Simulation summary

| compound | space group | system | method | remark | result |
|---|---|---|---|---|---|
| Ti2RuCu | P4/mmm | - | r2SCAN | - | unscreened Drude plasma energy 4.41 eV; lowest principal unscreened plasma frequency 4.22 eV; lowest-energy plasmon 14.98 eV; α_s (opaque sample) 44 %; T_lum (film thickness 10 nm) 20 %; energy width ΔE of the hyperbolic window 0.00 eV |
| MgZrN2 | I41/amd | - | strained cells' stresses (r2SCAN) | - | AMSET input longitudinal modulus 388 GPa |
| K3SmAc2Te6 | C2/m | - | r2SCAN+rVV10 | 4f levels left out | distance to the convex hull 9 meV/atom; density 5.25 g/cm^3; formation energy E_f calculated with spin–orbit coupling (SOC) -1.702 eV per atom |
| Au2PdAl | Cmcm | - | r2SCAN | - | V_zz at the Pd nucleus 6.15 ×10²¹ V/m²; quadrupole asymmetry parameter for palladium 0.55; absolute value of the nuclear quadrupole coupling constant of palladium 98.2 MHz; highest nuclear quadrupole resonance frequency of palladium 27.9 MHz; V_zz at the Al nucleus -1.59 ×10²¹ V/m²; quadrupole asymmetry parameter for aluminum 0.02 |
| Ag2SrI4 | C2/m | - | PBEsol | - | formation energy from the elements -1.0 eV per atom |
| ZrRuSi | P-62m | - | TM | - | optical constant n at 193 nm 1.953; imaginary part of the refractive index at 193 nm 1.831 |
| Cs2V2O(PO4)2 | P-1 | - | r2SCAN+U | - | electron DOS effective mass 7.3 m_0; CB effective density of states at 300 K 4.9e+20 cm^-3; energy difference from the first conduction band to the next with the same spin 0.24 eV; m*_DOS,h 27 m_0; valence-band effective DOS at 300 K 3.5e+21 cm^-3; separation of the two highest valence bands in the VBM spin channel 0.07 eV |
| half-Heusler yttrium platinum antimonide | - | - | r2SCAN | - | electron DOS effective mass 0.064 m_0; CB effective density of states at 300 K 4.1e+17 cm^-3; energy of the next conduction band above the lowest one 1.09 eV; effective mass (holes) 0.24 m_0; m*_DOS,h 0.78 m_0; valence-band effective DOS at 300 K 1.7e+19 cm^-3 |
| Li2MgPb | Fm-3m | mobile holes (h⁺) | HSE06 + SOC | - | Seebeck coefficient at 300 K and a carrier concentration of 1e+18 cm⁻³ 2 uV/K; Seebeck coefficient at 300 K and a carrier concentration of 1e+19 cm⁻³ 2 uV/K; Seebeck coefficient at 300 K and a carrier concentration of 1e+20 cm⁻³ 2 uV/K; Seebeck coefficient at 300 K and a carrier concentration of 1e+21 cm⁻³ 2 uV/K |
| Zr5Cu4Al | P4/mmm | - | r2SCAN | - | formation energy from the elements -0.2 eV per atom |
| Ba2ZnSn | P21/m | (010) surface plane, 12.0 Å film | HSE06 | - | calculated minimum direct band gap 0.273 eV |
| Cs2NaRhF6 | Fm-3m | +4.5% biaxial strain in the (001) plane, other dimensions held | HSE06 | - | calculated band gap 4.3 eV |
| Hf2Cu5Zn5 | Pmmm | - | r2SCAN | - | mean net atomic charge of Hf from Bader analysis 1.61 e; mean net atomic charge of Cu from Bader analysis -0.50 e; mean net atomic charge of Zn from Bader analysis -0.14 e |
| YAuSe2 | Ima2 | - | r2SCAN | - | effective mass of electrons 0.28 m_0 |
| amorphous Ta0.71Zr0.18Al0.06Si0.05O2.325 | - | - | r2SCAN+rVV10 | a learned potential made the glass | amorphous limit of thermal conductivity (Cahill–Pohl) at 300 K 0.82 W/(m·K); high-temperature amorphous limit of thermal conductivity (Cahill–Pohl) 0.90 W/(m·K); longitudinal acoustic (LA) sound velocity v_LA 4.39 km/s; S-wave velocity 2.41 km/s |
| Pb4Mg2Nb3SbO20 | Pc | - | HSE06 | - | calculated minimum vertical gap between the valence and conduction bands 0.82 eV; calculated band gap with SOC 0.85 eV |